Within PET-MAD-S 1.6+D3(BJ) (machine-learned potential), AsBaO6V (P312) is found to have a volume of the conventional unit cell of 122.5 Å³ and a number of atoms in the cell of 9. Within PBEsol, Mo6InSi (P4/mmm) is found to have a volume of the conventional unit cell (8 atoms) of 123.1 Å³ and a volume per atom of 15.39 Å³. Within rev-vdW-DF2, SSeSn (C2/m) is found to have a volume of the conventional unit cell (12 atoms) of 303.1 Å³. Within PET-OMAD-S (machine-learned potential), InS2Sc (R3m) is found to have a volume of the conventional unit cell (hexagonal axes) of 258.3 Å³ and a number of formula units Z of 3. CoSc2Ta (Imm2) was studied in r2SCAN+rVV10, where its volume of the conventional unit cell equals 143.8 Å³ and its number of formula units Z equals 2. Within PET-OMAD-S (machine-learned potential), Sb4Sc5Se (I4/m) is found to have a volume of the conventional unit cell of 469.9 Å³, a number of atoms in the cell of 20 and a volume per atom of 23.49 Å³. Au2NiPd3Sn8 (Pm) was studied in PET-OMat-S (machine-learned potential), where its volume of the conventional unit cell equals 309.4 Å³ and its number of formula units Z equals 1. Tc2CH (P6_3/mmc) was studied in r2SCAN, where its volume of the conventional unit cell equals 71.20 Å³ and its number of formula units Z equals 2. FeMn5Sn2 (Amm2) was studied in PET-OMat-S (machine-learned potential), where its volume of the conventional unit cell equals 223.1 Å³ and its number of atoms in the cell equals 16. GaIn2N3 (P3m1) was studied in HISS, where its volume of the conventional unit cell equals 82.70 Å³, its number of formula units Z equals 1 and its volume per atom equals 13.78 Å³. As2Cu3Sr (C2/m) was studied in r2SCAN, where its volume of the conventional unit cell equals 428.4 Å³ and its number of formula units Z equals 4. InHClF (Pmmm) was studied in PET-MAD-S 1.6 (machine-learned potential), where its volume of the conventional unit cell equals 79.11 Å³, its number of atoms in the cell equals 4 and its volume per atom equals 19.78 Å³. Within LDA, ordered Ga0.4Al0.6As0.4Sb0.2P0.4 (Cm) is found to have a volume of the conventional unit cell of 448.5 Å³ and a number of atoms in the cell of 20. AlH6K2Li (R-3m) was studied in PBE, where its volume of the conventional unit cell (hexagonal axes) equals 747.6 Å³ and its number of atoms in the cell equals 60. Pb6S3SeTe2 (C2/m) was studied in r2SCAN, where its volume of the conventional unit cell (24 atoms) equals 711.9 Å³. LiCuO2 (R-3m) was studied in r2SCAN+rVV10, where its volume of the conventional unit cell (hexagonal axes) equals 101.5 Å³ and its number of atoms in the cell equals 12. Within r2SCAN, Ga4Pd7Sm3 (Immm) is found to have a volume of the conventional unit cell (Z = 2) of 514.9 Å³. IrY3Zn2 (P4/mmm) was studied in WC, where its volume of the conventional unit cell equals 126.1 Å³ and its number of formula units Z equals 1. F4H2Sr (P4/mmm) was studied in r2SCAN, where its volume of the conventional unit cell (7 atoms) equals 88.83 Å³ and its volume per atom equals 12.69 Å³. Within PET-OMat-S (machine-learned potential), FeCo5 (P4/mmm) is found to have a volume of the conventional unit cell of 66.12 Å³, a number of formula units Z of 1 and a volume per atom of 11.02 Å³. Within HSE06, AuCu5 (P4/mmm) is found to have a volume of the conventional unit cell (6 atoms) of 78.19 Å³. Nb2O7Sc2 (C2/m) was studied in HISS, where its volume of the conventional unit cell equals 297.9 Å³ and its number of formula units Z equals 2. Within HSEsol, GaO12Sc6Y (R-3) is found to have a volume of the conventional unit cell (hexagonal axes, 60 atoms) of 702.7 Å³. AuCsO8S2 (P-1) was studied in MACE-MPA-0 (machine-learned potential), where its volume of the conventional unit cell equals 211.2 Å³, its number of formula units Z equals 1 and its volume per atom equals 17.60 Å³.